{"formula": "rhombohedral ordered In0.5Al0.5", "sg": "R-3m", "xc": "PW91", "unit cell volume (hexagonal axes) [Å³]": 133.5, "number of atoms in the cell": 6, "volume per atom [Å³]": 22.25}
{"formula": "rhombohedral AuAgBr6", "sg": "R-3", "xc": "r²SCAN", "volume of the conventional unit cell (hexagonal axes, 24 atoms) [Å³]": 693.0, "volume per atom [Å³]": 28.88}
{"formula": "orthorhombic K2BaO", "sg": "Cmcm", "xc": "r²SCAN", "unit cell volume [Å³]": 1590, "number of atoms in the cell": 32}
{"formula": "orthorhombic strontium stannate", "sg": "Pnma", "xc": "r²SCAN", "unit-cell volume [Å³]": 265.2, "number of formula units Z": 4}
{"formula": "La2Cu2In", "sg": "P4/mbm", "xc": "r²SCAN", "cell volume [Å³]": 242.7, "number of atoms in the cell": 10}
{"formula": "RhTe2", "sg": "Pa-3", "xc": "GGA-PBEsol", "conventional cell volume [Å³]": 265.8, "number of atoms in the cell": 12}
{"formula": "monoclinic Au2GeS3", "sg": "Cc", "xc": "SCAN", "cell volume V (Z = 4) [Å³]": 543.5, "volume per atom [Å³]": 22.64}
{"formula": "cubic gold (Au)", "sg": "Fm-3m", "xc": "r²SCAN", "conventional cell volume (4 atoms) [Å³]": 70.29}
{"formula": "monoclinic MgAgInTe3", "sg": "Cm", "xc": "optPBE-vdW", "unit cell volume (12 atoms) [Å³]": 422.8, "volume per atom [Å³]": 35.23}
{"formula": "trigonal InSe2", "sg": "P-3m1", "xc": "r²SCAN", "unit cell volume [Å³]": 72.85, "number of atoms in the cell": 3}
{"formula": "trigonal ZrMoGaC", "sg": "P3m1", "xc": "MACE-MPA-0 (machine-learned potential)", "volume of the unit cell (16 atoms) [Å³]": 238.1}
{"formula": "rhombohedral molybdenum disulfide (MoS2)", "sg": "R-3m", "xc": "rVV10", "volume of the unit cell (hexagonal axes) [Å³]": 166.0, "number of atoms in the cell": 9}
{"formula": "monoclinic Cu2MgGeS2Se2", "sg": "C2", "xc": "MACE-MPA-0 (machine-learned potential)", "volume of the conventional unit cell (16 atoms) [Å³]": 344.1}
{"formula": "tetragonal NaPuWO4(SeO4)", "sg": "I-4", "xc": "r²SCAN+U", "unit cell volume [Å³]": 317.8, "number of formula units Z": 2, "volume per atom [Å³]": 13.24}
{"formula": "orthorhombic VW2Ir4Ga", "sg": "Pmm2", "xc": "r²SCAN", "conventional cell volume [Å³]": 116.0, "number of formula units Z": 1, "volume per atom [Å³]": 14.50}
{"formula": "trigonal BaLaAu2Zn2", "sg": "P-3m1", "xc": "mBEEF", "volume of the conventional unit cell (6 atoms) [Å³]": 153.0}